Computed values

DFT-r2SCAN predicts that InGaMgO4 (space group No. 160) has a volume of the conventional unit cell (hexagonal axes, Z = 3) of 244.6 Å³.
MACE-MPA-0+D3(BJ) (machine-learned potential) gives H2AlCl5 (space group No. 1) (remark: doubtful: it relaxed to a cell whose proportions differ from the given one's by over 8%) a volume of the conventional unit cell (8 atoms) of 196.3 Å³ and a volume per atom of 24.54 Å³.
DFT-r2SCAN predicts that Dy2TeS2 (space group Immm) has a volume of the conventional unit cell of 300.8 Å³, a number of formula units Z of 2 and a volume per atom of 30.08 Å³.
r2SCAN+rVV10 predicts that C4H10N8NiS2 (space group No. 15) has a volume of the conventional unit cell of 949.0 Å³ and a number of atoms in the cell of 100.
DFT-HSE06 predicts that Sc3Ru2Zn (space group No. 123) has a volume of the conventional unit cell of 103.8 Å³, a number of formula units Z of 1 and a volume per atom of 17.31 Å³.
HSE03 predicts that eta-AuSn4 (space group Ccce) has a volume of the conventional unit cell of 508.8 Å³, a number of formula units Z of 4 and a volume per atom of 25.44 Å³.
DFT-r2SCAN gives AgCNSe (space group No. 58) a volume of the conventional unit cell of 357.0 Å³, a number of formula units Z of 4 and a volume per atom of 22.31 Å³.
DFT-PBEsol gives CuAuSn (space group No. 139) a volume of the conventional unit cell of 212.9 Å³, a number of atoms in the cell of 12 and a volume per atom of 17.74 Å³.